Simulation summary

PET-OMat-S (machine-learned potential) gives Ga6AlAs3Sb4 in R3m a unit cell volume (hexagonal axes, Z = 3) of 1151 Å³.
r2SCAN meta-GGA gives KLi6AsSe2 in R-3m a unit cell volume (hexagonal axes) of 545.1 Å³ and a number of formula units Z of 3.
DFT (PBEsol) predicts that YNiLiSi2 in I-4m2 has a volume of the conventional unit cell of 151.6 Å³ and a number of formula units Z of 2.
r2SCAN meta-GGA predicts that HfZrSi in P63/mmc has a conventional cell volume (Z = 2) of 111.1 Å³ and a volume per atom of 18.51 Å³.
r2SCAN meta-GGA gives CsRbNa4Ag6P4 in P2/m a unit-cell volume of 387.4 Å³ and a number of formula units Z of 1.
rev-vdW-DF2 predicts that Hf4SnSe6Te4 in P3m1 has a volume of the unit cell (Z = 1) of 410.1 Å³ and a volume per atom of 27.34 Å³.
r2SCAN meta-GGA predicts that IrPdGe2 in Pmn21 has a unit cell volume of 126.2 Å³ and a number of atoms in the cell of 8.
MACE-MPA-0 (machine-learned potential) gives RuCu2Al in Fm-3m a unit cell volume (16 atoms) of 208.1 Å³.